1. amorphous Si0.8P0.2O2.1 on 4H-SiC: r2SCAN with hybrid band edges (remark: a learned potential made the glass) valence band discontinuity (barrier for holes from 4H-SiC into Si0.8P0.2O2.1) 2.484 eV
2. MnAm(SeO3)2Cl (space group P-1): r2SCAN+U local magnetic moment on Mn 4.24 μB, local magnetic moment on Am 5.49 μB, local magnetic moment on Cl 0.03 μB